Computed values

crystal  space group  method  remark  result
AlAgF6  R-3, #148  PBEsol  -  unit-cell volume (hexagonal axes) 287.6 Å³; number of atoms in the cell 24
Ti2PtAl3  P3m1, #156  r2SCAN+SOC  -  unit cell volume (Z = 1) 96.96 Å³
face-centered cubic K  -  PBEsol  doubtful  conventional cell volume 284.1 Å³; number of atoms in the cell 4; volume per atom 71.02 Å³
CoNiSi2  Pmn21  GFN1-xTB (tight binding)  -  unit cell volume (8 atoms) 102.6 Å³
MnPd4Au2  P1, #1  r²SCAN  -  unit-cell volume (14 atoms) 219.0 Å³
MnTe4  P4/mcc, #124  r²SCAN  not the ground state; doubtful: it relaxed to a cell whose proportions differ from the given one's by over 8%  cell volume V (10 atoms) 308.3 Å³; volume per atom 30.83 Å³
zinc-blende AlAs  F-43m  PET-OMat-S (machine-learned potential)  -  unit-cell volume 188.4 Å³; number of formula units Z 4
Tb2Mg  I4/mmm, #139  r²SCAN  -  unit-cell volume 175.9 Å³; number of atoms in the cell 6
BaHfAg4  Pmma, #51  r²SCAN  -  unit cell volume 283.9 Å³; number of atoms in the cell 12
BeBPSO8  P2  r²SCAN  -  unit-cell volume (12 atoms) 131.6 Å³
V2RuIrRh8  C2/m, #12  PBEsol  -  volume of the unit cell (Z = 2) 321.0 Å³; volume per atom 13.38 Å³
TaCoNiSi2  I-4m2, #119  r2SCAN+rVV10  -  volume of the conventional unit cell (Z = 2) 124.8 Å³
VTaSi2  Pmmm, #47  PET-OMat-S (machine-learned potential)  -  volume of the unit cell 57.67 Å³; number of atoms in the cell 4
K6O2S  P-31m, #162  MACE-MPA-0 (machine-learned potential)  -  volume of the conventional unit cell (Z = 1) 281.5 Å³; volume per atom 31.28 Å³
Hf4S4Te3Se  P1, #1  PBE+D3(BJ)  doubtful: it relaxed to a cell whose proportions differ from the given one's by over 8%  cell volume 300.3 Å³; number of formula units Z 1; volume per atom 25.03 Å³
InGa2Sb3  Imm2, #44  PBEsol+D3(BJ)  -  volume of the conventional unit cell (Z = 2) 359.9 Å³
GdMg6Ag  Fm-3m  r²SCAN  -  cell volume V 749.4 Å³; number of formula units Z 4; volume per atom 23.42 Å³
Ga2BP2As  I-4m2, #119  WC  -  volume of the conventional unit cell (12 atoms) 216.1 Å³; volume per atom 18.01 Å³
rocksalt GaN  Fm-3m, #225  r²SCAN  -  cell volume 74.99 Å³; number of atoms in the cell 8
Hg2Ir2O7  Fd-3m, #227  r²SCAN  -  cell volume V 1064 Å³; number of formula units Z 8
PbSn4Se5  I4/mmm, #139  vdW-DF-C09  -  unit cell volume 552.7 Å³; number of atoms in the cell 20
As2O3  P-3m1  r²SCAN  -  volume of the unit cell (5 atoms) 57.87 Å³; volume per atom 11.57 Å³
Sr2SF2  P-3m1, #164  PET-MAD-S 1.6+D3(BJ) (machine-learned potential)  -  cell volume V 102.6 Å³; number of atoms in the cell 5
ScRu2Ga  Fm-3m  r²SCAN  -  volume of the unit cell 236.6 Å³; number of atoms in the cell 16
CuScO2  R-3m, #166  PBEsol  -  unit cell volume (hexagonal axes, 12 atoms) 126.4 Å³
CdI2-type HfS2  -  LDA  -  unit cell volume 61.91 Å³; number of formula units Z 1
Li4Mg2GaAl  P-4m2, #115  PBE  -  cell volume (8 atoms) 142.6 Å³
Na6CTe  R-3m, #166  AM05  -  cell volume (hexagonal axes, 24 atoms) 657.8 Å³; volume per atom 27.41 Å³
Nb2Ru3Ge2  R3m, #160  r²SCAN  -  conventional cell volume (hexagonal axes, Z = 3) 332.8 Å³; volume per atom 15.85 Å³
Au5In  Cmmm, #65  r²SCAN  -  volume of the conventional unit cell (12 atoms) 217.1 Å³
CoAl5  R-3c, #167  PBE  -  unit cell volume (hexagonal axes, 36 atoms) 526.3 Å³
KAg2Au3  P6/mmm, #191  r²SCAN  -  volume of the unit cell 128.1 Å³; number of formula units Z 1